First-principles data

Ge₂HfNb (space group P4/mmm, #123) by PET-MAD-S 1.6 (machine-learned potential) -> lowest ω_opt(Γ) (< 0 if imaginary) -53.13 cm-1
As₂Cr₂Li (space group P-4m2, #115) by r2SCAN -> theoretical density 4.38 g/cm^3, E_compound − E_competing phases 218 meV/atom, atomisation energy per atom 3.13 eV atom⁻¹, DOS at the Fermi level 0.44 per eV per atom
KLiSe (space group P4/nmm, #129) by r2SCAN -> pressure derivative of the highest zone-centre vibrational frequency 10.94 cm⁻¹ per GPa, mode Grüneisen parameter of the highest-frequency zone-center phonon 0.77, pressure coefficient of the highest-frequency Raman mode 16.17 cm⁻¹ per GPa, min. mode Gruneisen parameter at Γ (wavenumbers over 50 cm⁻¹) 0.69, bulk modulus under hydrostatic pressure 26 GPa, maximum zone-center phonon frequency without the nonanalytic correction 372 cm-1
AuCu₂Li (space group P4/nmm, #129) by r2SCAN -> formation energy from the elements -0.17 eV atom⁻¹
Sc4Sn3 (space group I-43d) by r2SCAN, from the Fermi surface -> average Drude plasma frequency 0.70 eV
cuprite copper(I) oxide, uniaxially strained by +1% along [001] by PBE+D3(BJ) (remark: without LO-TO splitting) -> top zone-centre optical mode 644 cm-1; vs lab value: unstrained Cu2O (Pn-3m): highest zone-centre phonon = 79 meV (Γ4- (Γ15-) mode)
aluminum tantalate (space group I4₁md, #109), temperature: 300 by r2SCAN -> largest eigenvalue of κ_lat (r2SCAN, phonon BTE, T = 300 K) 11.14 W/m-K, minimum over directions of the lattice thermal conductivity κ_l at 300 K from r2SCAN Boltzmann transport 10.26 W/m-K, r2SCAN Boltzmann-transport lattice thermal conductivity anisotropy (highest/lowest direction) at 300 K 1.09, isotopically pure average lattice thermal conductivity at 300 K (r2SCAN, BTE) 10.85 W/m-K, mean ratio of phonon line width to phonon frequency at 300 K (DFT-BTE, r2SCAN) 1.9 %, fractional contribution of intermode tunnelling to κ_ph at T = 300 K from the phonon Boltzmann equation in r2SCAN 4 %
lanthanum oxytelluride (space group I4/mmm, #139) by LAK -> computed E_g (LAK) 2.52 eV
tetragonal zircon BVO, temperature: 300 by Boltzmann equation in PET-MAD, on a structure that the potential relaxed and DFT didn't -> wave-like tunneling fraction of κ_L at 300 K from the Boltzmann transport equation with a machine learning potential 21 %, four-phonon scattering rate normalized to the total rate for heat-carrying phonons at 300 K (BTE with MLP force constants) 17 %, phonon mean free path at 50% cumulative lattice thermal conductivity at 300 K (BTE, machine-learning potential) 4.8 nm
beta-MoB (space group Cmcm) by revPBE -> electronic density of states near the Fermi level (within about 0.2 eV) 0.439 states/eV per atom, mean Fermi velocity ⟨v_F⟩ 5.845 10⁵ m/s
In2PS (space group P2/m) by r2SCAN -> theoretical density 4.28 g/cm^3, E_compound − E_competing phases 78 meV/atom, atomisation energy per atom 3.25 eV atom⁻¹
Mo₃Ti (space group P4/mmm, #123) by r2SCAN -> cell volume per atom 15.6 Å³ per atom